First-principles data

α-KrF2 by r2SCAN+rVV10 -> conduction-band effective mass 1.20 m₀
cubic Er3Au3Sb4 (I-43d), absolute temperature 600 K by r2SCAN meta-GGA -> third- to second-order force ratio F3/F2 in percent at classical thermal displacements 28, percentage share of four-phonon interactions in the scattering of heat-conducting phonons 11, coherences' conductivity κC as a percentage of total lattice thermal conductivity 20
tetragonal La2Ni4SnP3 (P-4m2) by r2SCAN meta-GGA -> volume per atom 16.5 Å³/atom
chalcopyrite CuInS2 (I-42d) by r2SCAN meta-GGA -> rate of change of the band gap with pressure 42.4 meV/GPa, calculated band gap volume deformation potential -3.12 eV, calculated dE_g^dir/d ln V -3.12 eV, B 73.6 GPa [observed: bulk modulus 71.1 GPa (chalcopyrite)]
monoclinic ordered TiTe1.5S0.5 (Pm) by r2SCAN+rVV10 -> bulk modulus 29 GPa
orthorhombic LiInSe2 (Pna21) by r2SCAN+rVV10 and r2SCAN -> Fröhlich α (electrons) 0.713, binding energy of the electron polaron 21 meV, polaron-renormalized electron effective mass 0.28 m₀, hole Fröhlich coupling constant 1.43, polaron binding energy for holes 44 meV, mean longitudinal optical phonon energy 30 meV
tetragonal RaAl2Se4 (I422) by r2SCAN+rVV10 -> E_above_hull 7 meV/atom, cohesive energy Ec 4.34 eV per atom, density 4.74 g cm⁻³, formation energy with SOC -1.482 eV per atom
monoclinic LaMoN3 (P21/m), ε_biax = +2% in the (001) plane by GAM (remark: doubtful) -> reciprocal of the direction-averaged inverse hole effective mass 1.754 m₀
V2Ni3Pd (Pmm2) by r2SCAN meta-GGA -> bulk modulus 214 GPa
Zr2NiIr (Pmn21) by r2SCAN meta-GGA -> CIELAB lightness 79, CIE 1976 a* coordinate -2, color parameter b* 5, chroma C* 5
tetragonal Ca2PdSn2 (P4/mbm) by r2SCAN meta-GGA -> ρλ along the worst axis 50.8 ×10⁻¹⁶ Ω m²
HfZrO4 (Pc), Ta on Hf's site next to Y on Hf's site, an ordered alloy by HSE06 hybrid DFT (remark: shallow levels aren't counted) -> most positive stable net charge 1 e
orthorhombic ordered Cd0.2Zn0.8Te0.8S0.2 (Imm2), Vac_Cd by DD-RSH-CAM -> (−1/−2) double acceptor level above the valence band 0.78 eV, (−1/−2) double acceptor level below the conduction band 1.65 eV
tetragonal B2AsP (101) (I-42d), terminated by a half-occupied layer of B, with As beneath, from the bulk band edges by r2SCAN meta-GGA -> valence band maximum below the vacuum level 5.15 eV
monoclinic Ba2In2Sn3 (C2/m) by r2SCAN meta-GGA -> CIELAB lightness 81, CIE 1976 a* coordinate 0.00, color parameter b* -1, chroma C* 1
monoclinic Tl2Hg2Cd4Te7 (Cm) by an optimally tuned hybrid (PBE-based, with a spin-orbit correction) -> offset of the lowest direct gap above the band gap, calculated with the optimally tuned hybrid 0.02 eV
δ-TaN (Fm-3m) by r2SCAN meta-GGA -> reflectivity at 450 nm 91 %, reflectivity at 550 nm 90 %, reflectivity at 633 nm 93 %, reflectivity at 650 nm 94 %
tetragonal SrLaCrO4 (I4mm) by r2SCAN+U -> electron effective mass in the ab plane 0.64 m₀, me*[001] 1.0 m₀
TiPtZn (Cmcm) by r2SCAN meta-GGA -> occupation n_3d per Ti atom 3.0, centre of gravity of the occupied Ti 3d states with respect to the Fermi energy -2.32 eV, occupation n_5d per Pt atom 9.0, centre of gravity of the occupied Pt 5d states with respect to the Fermi energy -4.20 eV, occupation n_3d per Zn atom 10, centre of gravity of the occupied Zn 3d states with respect to the Fermi energy -7.59 eV
monoclinic Cu2HfTe2Se (C2/m) by r2SCAN meta-GGA -> Fröhlich α (electrons) 0.500, binding energy of the electron polaron 9.6 meV, polaron-renormalized electron effective mass 1.1 m₀, hole Fröhlich coupling constant 0.293, polaron binding energy for holes 5.6 meV, polaron mass for holes 0.35 m₀
monoclinic MgCd2Te3 (Cc), Al_Mg, growth conditions most conducive to defect formation by r2SCAN+rVV10 with HSE06 band edges -> formation energy with the Fermi level at midgap -0.06 eV
monoclinic In3AsS6 (P21/m) by r2SCAN+rVV10 -> calculated minimum direct band gap 0.53 eV
AcOCl(001) [P4/nmm]/AgLaOS(001) [P4/nmm] by r2SCAN+rVV10 -> work of interfacial separation 0.550 J/m^2, shortest interfacial contact distance 2.84 angstrom, potential step due to the interface dipole -0.279 eV
CoGeAsO6 (C2/c) by r2SCAN+U -> E_above_hull 79 meV/atom, density 5.83 g cm⁻³
orthorhombic Y4AlTe (Pnma) by r2SCAN meta-GGA -> occupation n_4d per Y atom 2.1, centre of gravity of the occupied Y 4d states with respect to the Fermi energy -1.37 eV, occupation n_3p per Al atom 2.6, centre of gravity of the occupied Al 3p states with respect to the Fermi energy -1.53 eV, occupation n_5s per Te atom 1.6, centre of gravity of the occupied Te 5s states with respect to the Fermi energy -12.41 eV
tetragonal Ba2Au3ZnSb4 (P-4m2) by r2SCAN+rVV10 -> density 8.95 g cm⁻³
tetragonal MgLi2SiSe4 (I-42m) by GGA-PBEsol -> elastic stiffness c33 44.35 GPa, elastic stiffness c44 16.63 GPa, highest Γ-point phonon frequency of the simulation cell 442.1 1/cm, ν_VRH 0.331, speed of sound (longitudinal, polycrystalline) 4.082 km s⁻¹, polycrystalline shear wave velocity 2.053 km s⁻¹
ScSe2 (C2/m), S on Se's site, site 4i at 0.19 0 0.72, in the growth that favours it most by r2SCAN with HSE06 band edges -> formation energy with the Fermi level at midgap 0.08 eV
rhombohedral Mn3TiS6 (R3) by r2SCAN meta-GGA -> second-order elastic constant C15 2.2 GPa
orthorhombic ordered Ba0.5Sr0.5Cu5 (Pmmm) by r2SCAN meta-GGA -> CIELAB lightness 81, CIE 1976 a* coordinate 1, color parameter b* 5, chroma C* 5
Sr3YbI8 (Cm) by r2SCAN+rVV10 -> ⟨V_Bader⟩(Sr) 20.9 Å^3, ⟨V_Bader⟩(Yb) 18.7 Å^3, ⟨V_Bader⟩(I) 51.2 Å^3
monoclinic Mg5SnBr12 (C2/m) by r2SCAN+rVV10 -> E_above_hull 22 meV/atom, cohesive energy Ec 3.23 eV per atom, density 3.98 g cm⁻³, formation energy with SOC -1.536 eV per atom